Simulation summary

orthorhombic MgCo2Ga3 [Cmcm, No. 63] | r2SCAN+SOC | anisotropy constant K 0.076 MJ/m³ | magnetocrystalline energy 0.022 meV per magnetic atom
ZrSn2O6 [P42/mnm] | r2SCAN meta-GGA | optical dielectric constant 4.25 | lowest zone-centre optical mode frequency 94 1/cm | highest phonon frequency at Γ with the non-analytical term correction 763 1/cm | average frequency ω_avg of the polar lattice vibrations 258 1/cm
monoclinic Rb3CeSc2Se6 [C2/m, No. 12] | r2SCAN+rVV10 shifted to the HSE06 gap | calculated absorption onset relative to the band gap 0.54 eV | direct-transition absorption onset at α = 10 × 10⁴ cm⁻¹ 4.97 eV | coefficient of direct absorption for 589 nm light 0.00 per μm | η_max of an ideal 0.5 μm thick solar cell (direct transitions only) 2.6 %
orthorhombic TiNb3C4 [Cmmm, No. 65] | r2SCAN meta-GGA | shear modulus 213 GPa | E 517 GPa
Ruddlesden–Popper Sr3Ti2O7 [I4/mmm], (101) surface, ending in half a plane of Sr over O, Sr and O, from the bulk band edges | r2SCAN meta-GGA | conduction band minimum below the vacuum level 1.95 eV
tetragonal Tm2CdGe2 [P4/mbm, No. 127], electron carriers | r2SCAN+SOC (remark: The undoped crystal's own electrons and holes change the coefficient by 10 μV/K or more up to 10²¹ per cm³ at 300 K, up to 10²¹ at 600 K and up to 10²¹ at 900 K, and the second set's often at heavier doping and lower temperature too. Those values, of which some even have their sign reversed, hang on the overlap, and on giving electrons and holes the same relaxation time. r2SCAN can close a real gap. In the DFT code and without spin-orbit coupling, HSE06 gives these bands no gap) | absolute Seebeck coefficient S(T = 300 K) at doping level N = 1e+18 cm⁻³ 0 uV/K | absolute Seebeck coefficient S(T = 300 K) at doping level N = 1e+19 cm⁻³ 0 uV/K | absolute Seebeck coefficient S(T = 300 K) at doping level N = 1e+20 cm⁻³ 0 uV/K | absolute Seebeck coefficient S(T = 300 K) at doping level N = 1e+21 cm⁻³ 2 uV/K
Sr2Rh3AuBi4 [P-4m2] | r2SCAN+rVV10 | position of the reflectivity dip 440 nm | dip reflectance 30 %
trigonal CaRhO6I [P312, No. 149], using the BaRhO6I cell parameters | HSE06+BSE | lowest bright exciton energy 2.229 eV
hexagonal LaNi2Zn3 [P6/mmm, No. 191] | r2SCAN meta-GGA | plasma frequency ω_p 5.09 eV | rms band velocity at the Fermi level 4.86 ×10⁵ m/s | interconnect figure of merit ρλ 10.4 ×10⁻¹⁶ Ω m² | smallest principal plasma frequency 3.89 eV | ω_p,max 6.88 eV | resistivity–mean free path product along the best axis 6.15 ×10⁻¹⁶ Ω m²
CuZrSnS4 [Imma] | r2SCAN meta-GGA | L* 62 | a* coordinate in CIELAB color space 1 | color parameter b* 0.00 | CIE 1976 a,b chroma 1
orthorhombic AgCrHfS4 [Imma, No. 74] | r2SCAN meta-GGA | elastic stiffness C44 32.9 GPa | elastic stiffness C55 36.5 GPa | elastic stiffness C66 18.8 GPa
orthorhombic Mo4Ir2PtAg [Pmm2, No. 25], (001) biaxial strain, ε = +2.25% | r2SCAN meta-GGA | density of states within about 0.2 eV of the Fermi energy 0.567 states/eV per atom | elastic strain energy 25.71 meV atom⁻¹ | avg. in-plane stress (+ = tension) 11.79 GPa
triclinic Er2CuGe4O12 [P-1, No. 2] | r2SCAN meta-GGA (remark: 4f levels left out) | E above hull 29 meV atom⁻¹ | density 5.93 g/cc | total magnetization excluding 4f moments 1 μB per formula unit
Fm-3m LaS(100) on P63/mmc V2GaC(0001), fit 2 | r2SCAN+rVV10 | ideal work of separation 2.06 J m-2 | shortest interatomic distance across the interface 2.41 angstrom | contact potential difference Φ(LaS) − Φ(V2GaC) -2.85 eV
orthorhombic Fe14IrGa [Cmmm, No. 65] | r2SCAN+SOC | spin-only magnetisation 2.30 T
huanzalaite (MgWO4), C atom occupying an O lattice site, 4g site at (0.28, 0.39, 0.06), under growth conditions most favorable to the defect | r2SCAN with HSE06 band edges (remark: further charges may be stable) | formation energy in the +4 charge state with the Fermi level at the valence band maximum -5.61 eV | formation energy in the +3 charge state with the Fermi level at the valence band maximum -3.18 eV | formation energy in the +1 charge state with the Fermi level at the valence band maximum 2.09 eV | formation energy in the 0 charge state with the Fermi level at the valence band maximum 5.07 eV | formation energy in the -1 charge state with the Fermi level at the valence band maximum 8.17 eV